Computed values

CaPd2PtB in P4mm; DFT (r2SCAN); volume of the conventional unit cell 78.30 Å³; number of formula units Z 1
Cl3CsTc in No. 194; r²SCAN+rVV10; unit cell volume 252.5 Å³; number of formula units Z 2
wilkmanite (Ni3Se4); DFT (PBE); volume of the conventional unit cell (Z = 2) 236.0 Å³
CdSb8Zn3 in No. 1; hybrid DFT (HSE06); volume of the unit cell 391.0 Å³; number of formula units Z 1
SbSc2Te in No. 166; DFT-LDA; cell volume V (hexagonal axes, Z = 3) 286.1 Å³
AsGeSc2 in No. 166; DFT (r2SCAN); unit cell volume (hexagonal axes, Z = 3) 248.6 Å³; volume per atom 20.72 Å³
FSSr in No. 12; DFT-LDA; cell volume 218.0 Å³; number of atoms in the cell 12
HfPt2Sn in No. 225; DFT-LDA; cell volume V 277.2 Å³; number of atoms in the cell 16
GaMn2Ta in No. 225; DFT (PBEsol); cell volume 207.0 Å³; number of atoms in the cell 16
Ba2MgIn3 in Cm; DFT (PBEsol); volume of the conventional unit cell (Z = 2) 379.1 Å³
K3Se4V in No. 121; DFT (r2SCAN); unit cell volume (Z = 2) 636.0 Å³
BiTe in Fm-3m; MACE-MPA-0 (machine-learned potential); cell volume (Z = 4) 275.1 Å³
Mo5V3 in No. 123; DFT (r2SCAN); unit cell volume (Z = 1) 117.6 Å³; volume per atom 14.71 Å³
Pa2Pt2Sn in No. 65; DFT (r2SCAN); conventional cell volume 218.8 Å³; number of formula units Z 2
AsSb in No. 160; DFT (PBEsol); volume of the unit cell (hexagonal axes, Z = 3) 150.7 Å³
CdF4In2 in No. 139; rev-vdW-DF2; cell volume V 241.1 Å³; number of atoms in the cell 14
CaO2Sr in No. 166; DFT (r2SCAN); unit cell volume (hexagonal axes) 186.6 Å³; number of formula units Z 3; volume per atom 15.55 Å³
AgPSr2 in No. 166; DFT (r2SCAN); cell volume V (hexagonal axes) 396.6 Å³; number of atoms in the cell 12
Ga6Ge2Ir4Mn in No. 98; DFT (r2SCAN); conventional cell volume (52 atoms) 797.2 Å³
Br5GdZn in No. 85; DFT (r2SCAN); unit cell volume 450.4 Å³; number of atoms in the cell 14
CuLaOSe in No. 129; MACE-MPA-0 (machine-learned potential); unit cell volume 147.2 Å³; number of formula units Z 2; volume per atom 18.40 Å³
Pd2TiIn in Fm-3m; DFT (r2SCAN); cell volume (16 atoms) 262.2 Å³
In5P4Sb in No. 8; GFN1-xTB (tight binding); conventional cell volume 556.7 Å³; number of formula units Z 2; volume per atom 27.84 Å³
OTi3Zr in No. 221; MACE-MPA-0 (machine-learned potential); unit-cell volume (Z = 1) 76.30 Å³